First-principles data

Formula, Symmetry, Case, Theory, "Largest principal value of the lattice thermal conductivity tensor at 300 K (machine learning interatomic potential, phonon BTE) [W/mK]", Smallest principal value of the MLIP-based BTE lattice thermal conductivity tensor at 300 K [W/mK], "κph anisotropy ratio (max/min, 300 K, MLFF + BTE)", "Isotopically pure mean κL at 300 K (MLIP, BTE) [W/mK]", Fractional contribution of the wave-like channel to κph at T = 300 K from the BTE using a machine-learning potential (MLP) [%], "τ_4ph⁻¹/τ_tot⁻¹ for heat-carrying phonons at T = 300 K (machine-learned potential, Boltzmann equation) [%]"
Ca1 Nb2 O4, Pmm2, temperature: 300, "Boltzmann equation in PET-MAD, on a structure that the potential relaxed and DFT didn't", 28.01, 10.87, 2.58, 21.83, 0.97, 3.4